| Crystal | Space group | Functional | Electronic heat capacity coefficient γ [mJ/(mol K²)] |
|---|---|---|---|
| CaRhP | I41md | PBEsol+DMFT | 4.194 |
| Hf3PdCu2Zn3 | P-62m | PBEsol+DMFT | 12.672 |